{"compound": "rhombohedral SnSb", "space_group": "No. 166", "method": "r²SCAN", "net magnetic moment [μB/formula unit]": 0.00}